Q: What does r²SCAN+rVV10 give for melt-quenched amorphous germanium-antimony-tellurium (31 at.% Ge, 11 at.% Sb and 58 at.% Te) (remark: a learned potential made the glass)?
A: The density is 5.65 g/cm³.

Q: What does PBEsol give for Cr<sub>2</sub>Pt<sub>3</sub> (space group I4/mmm)?
A: The density is 16.96 g/cm³, the mean nearest-neighbour distance is 2.590 Å, the cell length a is 2.664 Å, the unit-cell parameter c is 19.01 Å and the avg. NN distance at the Pt site (12 neighbors) is 2.699 Å.

Q: What does r²SCAN give for Ca<sub>4</sub>IrSb (space group C2/c)?
A: The density is 4.38 g/cm³.

Task: estimate the r²SCAN+U result for spinel CoFe2O4 (space group Fd-3m).
Answer: density 5.16 g/cm³ and energy relative to competing phases 11 meV atom⁻¹
In experiments on CoFe2O4 (Fd-3m), the density is 5.3 g/cm³ (given as specific gravity).

Q: What does r²SCAN give for amorphous zirconium-lanthanum-tantalum-copper (51 at.% Zr, 20 at.% La, 19 at.% Ta and 10 at.% Cu) (remark: a learned potential made the glass; the alloy has partly unmixed)?
A: The density is 8.00 g/cm³.

Q: What does r²SCAN+rVV10 give for melt-quenched amorphous Si<sub>26.7</sub>Ba<sub>7.6</sub>La<sub>3.8</sub>O<sub>51.9</sub>N<sub>9.9</sub> (remark: a learned potential made the glass)?
A: The density is 3.76 g/cm³.

Q: What does r²SCAN+rVV10 give for LiLuMg2Cd4Te8 (space group P-3m1)?
A: The density is 5.41 g/cm³ and the atomisation energy per atom is 3.04 eV atom⁻¹.

Task: estimate the r²SCAN result for Br<sub>2</sub>NbS<sub>2</sub> (space group C2/m).
Answer: density 4.06 g/cm³, energy relative to competing phases -38 meV atom⁻¹ and atomisation energy per atom 4.01 eV atom⁻¹

Task: estimate the r²SCAN result for Al<sub>3</sub>PtTh (space group I4mm).
Answer: density 8.57 g/cm³, energy relative to competing phases -53 meV atom⁻¹, atomisation energy per atom 5.40 eV atom⁻¹ and total density of states (TDOS) at E<sub>F</sub> 0.23 per eV per atom

Q: What does r²SCAN give for CTiV<sub>2</sub> (space group P4/nmm)?
A: The density is 5.49 g/cm³, the energy relative to competing phases is 29 meV atom⁻¹, the atomisation energy per atom is 5.90 eV atom⁻¹ and the total density of states (TDOS) at E<sub>F</sub> is 0.67 per eV per atom.

Q: What does r²SCAN give for MnO<sub>8</sub>Sr<sub>3</sub>V<sub>2</sub> (space group Pmc2<sub>1</sub>)?
A: The density is 5.19 g/cm³, the energy relative to competing phases is 44 meV atom⁻¹, the atomisation energy per atom is 5.76 eV atom⁻¹ and the total density of states (TDOS) at E<sub>F</sub> is 0.16 per eV per atom.

Q: What does r²SCAN give for Ca4OsN4 (space group P-1)?
A: The density is 4.94 g/cm³, the energy relative to competing phases is 92 meV atom⁻¹, the atomisation energy per atom is 4.74 eV atom⁻¹ and the total density of states (TDOS) at E<sub>F</sub> is 0.10 per eV per atom.

Task: estimate the r²SCAN result for AtC<sub>2</sub>Cs<sub>3</sub>F<sub>3</sub>O<sub>6</sub>Pb<sub>2</sub>Tl (space group P-6m2).
Answer: density 5.80 g/cm³ and energy relative to competing phases 23 meV atom⁻¹

Q: What does r²SCAN give for YLu3Cu4C4 (space group I-42m)?
A: The density is 8.437 g/cm³, the mean nearest-neighbour distance is 2.059 Å, the cell length a is 5.253 Å, the unit-cell parameter c is 13.07 Å, the average distance d<sub>avg</sub> from Y to the 4 nearest atoms is 2.511 Å and the average distance d<sub>avg</sub> from Lu to the 4 nearest atoms is 2.461 Å.

Q: What does r²SCAN+rVV10 give for amorphous Hf52Y48 oxynitride with 43% N (remark: a learned potential made the glass)?
A: The density is 7.583 g/cm³, the Young modulus is 133.063 GPa, the cation coordination number (mean) is 5.805, the average distance between bonded atoms is 2.228 Å and the energy of formation from the elements is -2.878 eV atom⁻¹.

Task: estimate the r²SCAN result for CuMg2Nb2O8 (space group C2/c) (remark: elastically unstable).
Answer: density 4.92 g/cm³

Task: estimate the r²SCAN+rVV10 result for amorphous Al64Si36 oxide (remark: a learned potential made the glass).
Answer: density 2.82 g/cm³

Task: estimate the r²SCAN result for amorphous W74Pt19Al7 (remark: a learned potential made the glass).
Answer: density 18.021 g/cm³, mean coordination number 12.413, average distance between bonded atoms 2.843 Å and energy of formation from the elements 0.190 eV atom⁻¹

Q: What does r²SCAN give for CuLa<sub>3</sub>O<sub>5</sub> (space group C2/m)?
A: The density is 5.75 g/cm³, the energy relative to competing phases is 41 meV atom⁻¹ and the atomisation energy per atom is 6.45 eV atom⁻¹.

Task: estimate the HSE06+D3 result for Er<sub>3</sub>Ga<sub>5</sub>O<sub>12</sub> (space group Ia-3d).
Answer: density 7.77 g/cm³ and energy relative to competing phases -35 meV atom⁻¹
In the lab, it shows a density of 7.49 g/cm³ (garnet).

Task: estimate the r²SCAN result for LaRh (space group P6<sub>3</sub>/mmc).
Answer: density 8.11 g/cm³, atomisation energy per atom 5.50 eV atom⁻¹ and total density of states (TDOS) at E<sub>F</sub> 0.322 per eV per atom

Task: estimate the r²SCAN+rVV10 result for GaNiS<sub>4</sub>Sb (space group Pnma).
Answer: density 4.27 g/cm³, energy relative to competing phases 55 meV atom⁻¹ and atomisation energy per atom 3.80 eV atom⁻¹

Task: estimate the a learned potential result for amorphous Si58Y30Sc12 oxynitride with 5% N.
Answer: density 3.424 g/cm³, atomic number density ρ<sub>0</sub> 74.394 atoms/nm³ and mean coordination number (CN) of cations 4.991

Task: estimate the r²SCAN result for gamma-nickel orthosilicate.
Answer: density 5.35 g/cm³, energy relative to competing phases 4 meV atom⁻¹ and atomisation energy per atom 5.58 eV atom⁻¹
Experiment gives Ni2SiO4 (Fd-3m) a density of 5.346 g/cm³ (spinel, from X-ray cell).